DFT results

1. AgTaS₃ (space group Cmcm), F-on-S substitution, multiplicity 4, Wyckoff letter c, fractional position 0, 0.9, 0.25: HSE06 transition level above valence band (+1/0) 0.36 eV, transition level below conduction band (+1/0) 0.03 eV
2. Zn₃BeTe₄ (space group P4̄3m), H interstitial: HSE06 transition level above valence band (+1/-1) 0.92 eV, transition level below conduction band (+1/-1) 1.85 eV
3. NaPdPS₄ (space group I4/mcm): r²SCAN highest polar longitudinal frequency 612 cm-1
4. RaLuAgS₃ (space group C2/m): r²SCAN electrons per atom (filled shells, Ag 4d) 9.9, band centre from the valence band top (filled shells, Ag 4d) -3.26 eV, electrons per atom (filled shells, Lu 5d) 1.8, electrons per atom (filled shells, Lu 4f) 14, band centre from the valence band top (filled shells, Lu 4f) -4.73 eV, electrons per atom (filled shells, S 3p) 5.0